r²SCAN predicts that Ba3Al2Ge4 [C2/m] has a d_NN(Al–Ge) of 2.55 Å, a nearest-neighbour Ge–Ge distance of 2.67 Å and a d_NN(Ba–Ge) of 3.23 Å.
r²SCAN gives Sc8Cu2Ag [C2/m] a nearest-neighbour Cu–Cu distance of 2.68 Å, a d_NN(Sc–Cu) of 2.70 Å and a d_NN(Sc–Ag) of 2.89 Å.
r²SCAN predicts that HgTcF5 [C2/c] has a d_NN(Tc–F) of 1.91 Å and a d_NN(Hg–F) of 2.59 Å.
r2SCAN+rVV10 gives Cs2ZnCl4 [Pnma] a d_NN(Zn–Cl) of 2.25 Å and a d_NN(Cs–Cl) of 3.43 Å.
r²SCAN predicts that YNiZn2 [Cmcm] has a d_NN(Ni–Zn) of 2.50 Å and a d_NN(Y–Ni) of 2.65 Å.
r²SCAN gives PaRh2Pt [P4/mmm] a d_NN(Pa–Rh) of 2.85 Å and a d_NN(Rh–Pt) of 2.85 Å.
r²SCAN predicts that Ag2Zn(SCN)4 [C2/c] has a d_NN(C–N) of 1.16 Å, a d_NN(C–S) of 1.63 Å, a d_NN(Zn–N) of 1.95 Å and a d_NN(Ag–S) of 2.56 Å.
r2SCAN+rVV10 predicts that Ba3SrCu4 [P3m1] has a nearest-neighbour Cu–Cu distance of 2.53 Å, a d_NN(Sr–Cu) of 3.17 Å and a d_NN(Ba–Cu) of 3.27 Å.
r²SCAN gives Mg6In5Bi [Immm] a d_NN(Mg–In) of 3.09 Å and a d_NN(Mg–Bi) of 3.20 Å.
r²SCAN predicts that Ag12ZnAl3 [P4/mmm] has a nearest-neighbour Ag–Ag distance of 2.85 Å, a d_NN(Ag–Al) of 2.85 Å and a d_NN(Ag–Zn) of 2.85 Å.
r²SCAN gives Sc3Co [Cmcm] a d_NN(Sc–Co) of 2.58 Å.
r²SCAN predicts that La3Pt4Si4 [Immm] has a nearest-neighbour Si–Si distance of 2.42 Å, a d_NN(Pt–Si) of 2.43 Å, a d_NN(La–Si) of 3.20 Å and a d_NN(La–Pt) of 3.23 Å.